CoMn2TiO6 in R3, #146, at 600 K by r²SCAN+U -> κ_lat 4.1 W m⁻¹ K⁻¹, isotope-pure lattice thermal conductivity (LTC) 4.1 W m⁻¹ K⁻¹, lattice thermal conductivity at a crystallite size of 100 nm 3.2 W m⁻¹ K⁻¹, lattice thermal diffusivity α_L 1.1 mm²/s, C_V 3.73 MJ/(m³ K), anharmonic linewidth/frequency (heat-capacity-weighted, %) 4.1
Sr4CrTaO8 in Cmmm, #65, at 600 K by r²SCAN+U -> lattice thermal conductivity along the a axis 2.5 W m⁻¹ K⁻¹, lattice contribution to the b-axis thermal conductivity 2.0 W m⁻¹ K⁻¹, LTC along the c-axis 2.3 W m⁻¹ K⁻¹